Simulation summary

PBEsol predicts that L12 Pt3Sc has a unit cell volume of 61.78 Å³ and a number of atoms in the cell of 4.
r2SCAN+U predicts that CrTiO3(OH) in Pmc21, No. 26 has a unit cell volume of 135.5 Å³ and a number of atoms in the cell of 14.
r2SCAN+D3(BJ) predicts that Ca3Ag3P2As in P-6, No. 174 has a unit cell volume (9 atoms) of 179.5 Å³.
PBEsol gives MnCo in Pmma, No. 51 a unit cell volume (Z = 2) of 39.98 Å³ and a volume per atom of 9.995 Å³.
r2SCAN gives Cs3Nb2AsSe11 in Cc a unit cell volume (68 atoms) of 2242 Å³.
r2SCAN+rVV10 gives Cd7S2Te5 in R3m, No. 160 a unit cell volume (hexagonal axes) of 1331 Å³ and a number of atoms in the cell of 42.
r2SCAN predicts that AgScS2 in Cm, No. 8 has a unit cell volume of 469.7 Å³ and a number of atoms in the cell of 24.
PBE+D3(BJ) predicts that 1T-platinum diselenide in P-3m1, No. 164 has a unit cell volume (3 atoms) of 59.38 Å³.
r2SCAN+D3(BJ)-ATM gives CsAcS2 in R-3m, No. 166 a unit cell volume (hexagonal axes) of 414.7 Å³ and a number of atoms in the cell of 12.
r2SCAN predicts that Cr2Rh3Cu in P4/mmm has a unit cell volume (Z = 1) of 79.56 Å³.
BEEF-vdW predicts that β-MoGe2 in I4/mmm has a unit cell volume (Z = 2) of 92.72 Å³.
PBEsol gives IrGa in Pnma a unit cell volume of 117.4 Å³ and a number of atoms in the cell of 8.
r2SCAN gives Sc2TaNbPd12 in I4/mmm, No. 139 a unit cell volume of 495.6 Å³, a number of formula units Z of 2 and a volume per atom of 15.49 Å³.
r2SCAN gives LiBO2 (lithium metaborate) in P21/c, No. 14 a unit cell volume of 147.5 Å³ and a number of atoms in the cell of 16.
r2SCAN gives Cd4CBr4 in I4/mmm, No. 139 a unit cell volume (18 atoms) of 394.8 Å³.
r2SCAN+U+rVV10 gives MoICl3 in Cc, No. 9 a unit cell volume of 542.0 Å³ and a number of atoms in the cell of 20.